DFT results

Boltzmann equation in PET-OMat, on a structure that the potential relaxed and DFT didn't predicts that monoclinic Sr$_3$Mg$_3$Mn$_2$Pt$_4$O$_{18}$ (C2/m) (temperature: 300) has an average fractional linewidth Γ/ω at room temperature from the phonon BTE with an ML potential of 1.24 %, a wave-like tunneling fraction of κ$_L$ at room temperature from the Boltzmann transport equation with a machine learning potential of 5.17 %, a fractional four-phonon scattering rate Γ$_4$/Γ$_{tot}$ of heat-carrying phonons at room temperature from the Boltzmann transport equation (BTE) using an ML interatomic potential of 5.7 % and a MFP below which phonons contribute 50% of κ$_{lat}$ at room temperature (ML potential, BTE) of 21.2 nm.